BEEF-vdW gives HfTa4Ti3Si4 (space group Amm2) a cell volume of 388.6 Å³ and a number of formula units Z of 2. r²SCAN+U predicts that Na3Fe(CO3)(PO4) (space group P21/m) has a unit-cell volume of 302.6 Å³ and a number of formula units Z of 2. rigid-ion Morse (force field) predicts that orthorhombic TiZrO4 (space group Pmn2_1) has a conventional cell volume (12 atoms) of 231.5 Å³. r²SCAN gives tetragonal GaCo3Sc4 (space group P4/mmm) a conventional cell volume of 133.0 Å³ and a number of atoms in the cell of 8. HSE06 predicts that orthorhombic MoTa7Nb (space group Imm2) has a unit cell volume of 319.3 Å³ and a number of formula units Z of 2. PBE gives LaIn3 (space group Pm-3m) a volume of the unit cell of 110.4 Å³ and a number of atoms in the cell of 4. PBEsol gives orthorhombic Cu3Ba2S5 (space group Cmmm) a cell volume (Z = 2) of 460.5 Å³ and a volume per atom of 23.02 Å³. r²SCAN+U gives orthorhombic NbNpRbO6 (space group Imma) a unit cell volume of 614.5 Å³, a number of atoms in the cell of 36 and a volume per atom of 17.07 Å³. r²SCAN+D3(BJ)-ATM gives trigonal ZnCd2Mg3S6 (space group P3m1) a cell volume V (12 atoms) of 273.3 Å³. r²SCAN+U predicts that K2MnCl5 (space group Pnma) has a unit cell volume (Z = 4) of 832.0 Å³. PET-OMat-S (machine-learned potential) predicts that orthorhombic Pb3SnSSe2Te (space group Pmm2) has a volume of the unit cell (Z = 1) of 242.9 Å³. r²SCAN predicts that hexagonal ZnTi3B4 (space group P-6m2) has a cell volume (Z = 1) of 85.20 Å³. r²SCAN gives orthorhombic FeWSi (space group Ama2) a cell volume V of 293.8 Å³, a number of atoms in the cell of 24 and a volume per atom of 12.24 Å³. r²SCAN gives tetragonal Pd2SrSi2 (space group I4/mmm) a unit-cell volume (10 atoms) of 185.1 Å³. r²SCAN+rVV10 gives monoclinic La2CO2 (space group C2/m) a cell volume V (Z = 4) of 331.8 Å³. r²SCAN+SOC gives orthorhombic Mo4WTa (space group Cmmm) a unit cell volume of 192.0 Å³ and a number of atoms in the cell of 12. PBEsol predicts that Mg2CrH8 (space group I-42m) has a unit-cell volume (22 atoms) of 162.4 Å³. PBEsol gives monoclinic HgFr4As2 (space group C2/m) (remark: doubtful: it relaxed to a cell whose proportions differ from the given one's by over 8%) a unit-cell volume (Z = 2) of 664.6 Å³ and a volume per atom of 47.47 Å³. PET-MAD-S 1.6 (machine-learned potential) gives orthorhombic SnCu2S2Se (space group Imm2) a unit cell volume (12 atoms) of 252.1 Å³ and a volume per atom of 21.01 Å³. PBEsol predicts that TlInAs2 (space group P4/mmm) has a unit cell volume (Z = 1) of 96.08 Å³ and a volume per atom of 24.02 Å³. r²SCAN+rVV10 gives triclinic C16H12N4O2S (space group P-1) a volume of the unit cell (Z = 2) of 697.2 Å³ and a volume per atom of 9.960 Å³. PBEsol predicts that AuNiSe2 (space group Amm2) has a unit cell volume (Z = 6) of 496.4 Å³. PBEsol predicts that monoclinic SnIn4Ag3 (space group Pm) has a unit-cell volume (Z = 1) of 177.8 Å³ and a volume per atom of 22.22 Å³. r²SCAN gives AlCr3O6 (space group R-3) a volume of the unit cell (hexagonal axes, 60 atoms) of 577.8 Å³.